{"compound": "Cd2Al2Se5 (cadmium aluminum selenide)", "space_group": "P21, monoclinic", "method": "r²SCAN+rVV10", "cadmium 4d occupation number per atom": 10, "occupied Cd 4d band center relative to the valence band maximum [eV]": -7.76, "aluminum 3p occupation number per atom": 1.7, "selenium 4p occupation number per atom": 4.8, "occupied Se 4p band center relative to the valence band maximum [eV]": -2.00}
{"compound": "YSc5Pd6 intermetallic", "space_group": "Cmmm, orthorhombic", "method": "r2SCAN", "yttrium 4d occupation number per atom": 2.1, "normalized first moment of the occupied Y 4d projected density of states about EF [eV]": -2.67, "scandium 3d occupation number per atom": 1.7, "normalized first moment of the occupied Sc 3d projected density of states about EF [eV]": -2.40, "palladium 4d occupation number per atom": 9.3, "normalized first moment of the occupied Pd 4d projected density of states about EF [eV]": -3.65}
{"compound": "Zr2BiAs", "space_group": "R-3m", "method": "r2SCAN", "arsenic 4s occupation number per atom": 1.5, "normalized first moment of the occupied As 4s projected density of states about EF [eV]": -11.96, "arsenic 4p occupation number per atom": 3.7, "normalized first moment of the occupied As 4p projected density of states about EF [eV]": -4.11}
{"compound": "Ba3AsN", "space_group": "P63/mmc", "method": "r²SCAN+rVV10", "barium 5p occupation number per atom": 5.9, "occupied Ba 5p band center relative to the valence band maximum [eV]": -13.18, "arsenic 4s occupation number per atom": 1.8, "occupied As 4s band center relative to the valence band maximum [eV]": -9.03, "arsenic 4p occupation number per atom": 4.8, "occupied As 4p band center relative to the valence band maximum [eV]": -1.04}